Calculated properties

Mg7ScRh2Ag6 (I4mm) by r2SCAN -> volume of the conventional unit cell 556.6 Å³, number of formula units Z 2
In3Al2P4As (R3m) by LDA -> volume of the conventional unit cell (hexagonal axes, 30 atoms) 700.3 Å³
CrTa₁₇N₉ (Cm, monoclinic) by r2SCAN -> volume of the conventional unit cell 714.4 Å³, number of atoms in the cell 54
BaPtGe₂Sb (I4mm, tetragonal) by r2SCAN -> volume of the conventional unit cell (10 atoms) 236.9 Å³, volume per atom 23.69 Å³
ordered PbSi₀.₅Ge₁.₅ (Imm2, orthorhombic) by SevenNet-l3i5 (machine-learned potential) -> volume of the conventional unit cell (12 atoms) 348.8 Å³
MgScAlO4 (Imma) by r2SCAN -> volume of the conventional unit cell (Z = 4) 299.9 Å³
Ag₄Ga₃ (I4mm, tetragonal) by BEEF-vdW -> volume of the conventional unit cell 262.0 Å³, number of atoms in the cell 14
SnPtS₄ (P3̄m1, trigonal) by r²SCAN+rVV10 -> volume of the conventional unit cell 125.7 Å³, number of atoms in the cell 6
MgZr₂Cu₂ (P4/mbm, tetragonal) by r2SCAN -> volume of the conventional unit cell (Z = 2) 180.6 Å³
ZnScGaO₄ (Imma, orthorhombic) by PBE -> volume of the conventional unit cell 321.7 Å³, number of atoms in the cell 28
LaAlO₃ (P6₃/mmc, hexagonal) by LDA -> volume of the conventional unit cell (10 atoms) 132.0 Å³
AuAgCl₅ (C2/m, monoclinic) by r2SCAN (remark: doubtful: the cells may differ in a second way, such as a distortion that only some of them made, so their differences needn't come from the stated change) -> volume of the conventional unit cell 397.0 Å³, number of atoms in the cell 14, volume per atom 28.36 Å³
LiScAl₂ (Fm3̄m, cubic) by PBE -> volume of the conventional unit cell 285.9 Å³, number of formula units Z 4, volume per atom 17.87 Å³
W₃OsS₄ (P1̄, triclinic) by HISS -> volume of the conventional unit cell 256.5 Å³, number of formula units Z 2
LuScTe₂BrCl (Pmm2, orthorhombic) by r²SCAN+D3(BJ) -> volume of the conventional unit cell (6 atoms) 186.2 Å³
CaAlGeH (P3m1, trigonal) by r2SCAN -> volume of the conventional unit cell (Z = 1) 70.92 Å³
Rb₅SbO₄Cl₂ (Amm2, orthorhombic) by r²SCAN+rVV10 -> volume of the conventional unit cell 615.1 Å³, number of atoms in the cell 24
InGa4Sb5 (I-4m2) by PET-OMat-S+D3(BJ) (machine-learned potential) -> volume of the conventional unit cell (20 atoms) 600.0 Å³
InCu3O2 (P2) by MACE-MPA-0 (machine-learned potential) -> volume of the conventional unit cell 186.5 Å³, number of formula units Z 2
Sr₅PbTe₆ (P3̄1m, trigonal) by PBEsol -> volume of the conventional unit cell 435.3 Å³, number of formula units Z 1
NaCaBeCl5 (C2/c) by r²SCAN+rVV10 -> volume of the conventional unit cell 786.6 Å³, number of atoms in the cell 32, volume per atom 24.58 Å³
MoCrO₆ (Amm2, orthorhombic) by rev-vdW-DF2 -> volume of the conventional unit cell 224.4 Å³, number of formula units Z 2
V5WN6 (P-62m) by PBEsol -> volume of the conventional unit cell (12 atoms) 103.9 Å³, volume per atom 8.657 Å³
LiAlGeSi₆As₂ (P3m1, trigonal) by r2SCAN -> volume of the conventional unit cell 232.6 Å³, number of atoms in the cell 11
SrCuGe₃ (I4mm, tetragonal) by LDA -> volume of the conventional unit cell (Z = 2) 188.6 Å³
V₂S₃ (R3̄c, rhombohedral) by PBEsol -> volume of the conventional unit cell (hexagonal axes, Z = 6) 448.6 Å³
Heusler Co₂FeSi by r2SCAN -> volume of the conventional unit cell 175.2 Å³, number of atoms in the cell 16
Ti₂V₂CN (Imm2, orthorhombic) by HSE06 -> volume of the conventional unit cell 141.3 Å³, number of formula units Z 2
Ag₈Zn₂Ga (C2/m, monoclinic) by r2SCAN -> volume of the conventional unit cell 364.1 Å³, number of atoms in the cell 22
ScTa₂C₃ (Immm, orthorhombic) by r2SCAN -> volume of the conventional unit cell (Z = 2) 136.6 Å³
Co₄Ga₃Ge (P4/mmm, tetragonal) by r2SCAN -> volume of the conventional unit cell (Z = 1) 93.84 Å³
CsCl-type BePd by PBE -> volume of the conventional unit cell (Z = 1) 22.63 Å³